r2SCAN+D3(BJ) gives Au3Te6BrCl2 (P1) an energy of formation of -0.31 eV per atom. DFT (r2SCAN) gives BaSr2Pt (Cc) an energy of formation of -0.56 eV per atom. hybrid DFT (HSE06) predicts that Zr3NbCN3 (Amm2) has an energy of formation of -1.49 eV per atom. DFT-PBEsol gives millerite (NiS) (R3m) an energy of formation of -0.47 eV per atom. As measured, it has a formation enthalpy of -82 kJ/mol, or -0.425 eV/atom (millerite, 298.15 K). DFT-PBEsol predicts that LiHg2TlTe4 (P1) has an energy of formation of -0.27 eV per atom. r2SCAN+rVV10 predicts that HgBe7Te8 (C2) has an energy of formation of -0.40 eV per atom. r2SCANh predicts that YS2 (P21/c) has an energy of formation of -2.02 eV per atom. DFT (r2SCAN) predicts that CoZnSi (P21/m) has an energy of formation of -0.18 eV per atom. r2SCAN+rVV10 gives C12H12NaO12Tb (C222_1) an energy of formation of -0.99 eV per atom. DFT (LDA) predicts that Na2Mg2Si2O7 (P-31m) (remark: doubtful: it includes the strain energy of another functional's geometry) has an energy of formation of -2.96 eV per atom. DFT (r2SCAN) gives Ca2Sn4Se5S (Cmmm) an energy of formation of -1.05 eV per atom. r2SCAN+rVV10 gives Ag2BiGeO5 (P2_1/c) an energy of formation of -1.01 eV per atom. DFT (r2SCAN) predicts that AuScS2 (C2/c) has an energy of formation of -1.37 eV per atom. r2SCAN+U predicts that TlSrUBr6 (P-31c) has an energy of formation of -1.81 eV per atom. hybrid DFT (HSE06) predicts that Au2In5Sn3 (P1) has an energy of formation of -0.10 eV per atom. DFT-PBEsol predicts that Al2Ga2SnSb2Te (C2) has an energy of formation of -0.10 eV per atom.